Calculated properties

Crystal & Space group & Method & Formation energy from the elements [eV/atom] \\
\hline
TlPbAsF6 & P3 & r2SCAN+rVV10 & -2.29 \\
ordered Al0.4In0.4Ga0.2N & R-3m & r²SCAN & -0.45 \\
Ba4Zn & I4/m & GGA-PBEsol & -0.06 \\
C11H16Cl4 & P21 & r2SCAN+rVV10 & -0.18 \\
Sc4Mn2Ga3C3 & C2/c & r²SCAN & -0.53 \\
Sn3Te & P4/mmm & SevenNet-0 (machine-learned potential) & -0.14 \\
KYTiO4 & Pbcm & r²SCAN & -3.28 \\
NaTlAg2Te2 & P-3m1 & r2SCAN+rVV10 & -0.41 \\